## monoclinic sodium tetrachloroindate (P2/c), carriers: electrons
a model fitted to full electron-phonon transport (PBEsol, on bands fitted to HSE06's) results
peak directionally averaged thermoelectric power factor for electrons, predicted by a model fit to full matrix elements: 1.3 μW/(cm K²)